Na6CS (R-3m) by GGA-PBEsol → unit-cell volume (hexagonal axes) 466.7 Å³, number of formula units Z 3, volume per atom 19.45 Å³
ordered Rb0.5Na0.5CaP (P4mm) by r²SCAN → unit-cell volume (6 atoms) 185.0 Å³, volume per atom 30.84 Å³
CuZrTe2 (P3m1) by r²SCAN → unit-cell volume 102.9 Å³, number of formula units Z 1
ZrSiS4 (I4_1/amd) by PET-OMat-S (machine-learned potential) → unit-cell volume 518.2 Å³, number of formula units Z 4, volume per atom 21.59 Å³
TaNb (P4_2/mmc) by r²SCAN → unit-cell volume 148.1 Å³, number of formula units Z 4
BiRhO3 (R3c) by r²SCAN → unit-cell volume (hexagonal axes) 371.7 Å³, number of formula units Z 6
germanium carbide (P2_1/m) by r²SCAN+rVV10 → unit-cell volume (Z = 40) 1298 Å³, volume per atom 16.23 Å³
CaMnAsH (P4/nmm) by SevenNet-l3i5 (machine-learned potential) → unit-cell volume 135.6 Å³, number of formula units Z 2, volume per atom 16.95 Å³
LaSi2NbO8 (I-4m2) by LDA → unit-cell volume (Z = 2) 276.1 Å³
KF3 (R-3m) by r²SCAN → unit-cell volume (hexagonal axes) 255.6 Å³, number of formula units Z 3, volume per atom 21.30 Å³
NbTa2NiAl8 (Fmmm) by GGA-PBEsol → unit-cell volume (Z = 8) 1473 Å³
Ag2TiS3 (P3) by r²SCAN+rVV10 → unit-cell volume 235.0 Å³, number of formula units Z 2